DFT results

[r2SCAN+U] Ba3CeMn2O9 in P-3m1, No. 164: total magnetic moment = 0.00 μB per formula unit
[HSE06 hybrid DFT] Rb2AgFeCl6 in Fm-3m, No. 225: total magnetic moment = 0.00 μB per formula unit
[DFT (PBE)] Co3Au3O8 in R32, No. 155 (remark: another spin order may be lower): total magnetic moment = 4.62 μB per formula unit
[r2SCAN meta-GGA] RbKPd2F6 in Fm-3m, No. 225: total magnetic moment = 0.00 μB per formula unit
[PBEsol+SOC] EuNiSnGe2 in I4mm, No. 107 (remark: another spin order may be lower): total magnetic moment = 6.76 μB per formula unit
[r2SCAN meta-GGA] strontium iodide (SrI2) in Pnma, No. 62: total magnetic moment = 0.00 μB per formula unit
[HSE06 hybrid DFT] Li10Cu2BN5 in R-3m, No. 166: total magnetic moment = 0.00 μB per formula unit
[r2SCAN meta-GGA] Rh2InSn2 in P-3m1, No. 164: total magnetic moment = 0.00 μB per formula unit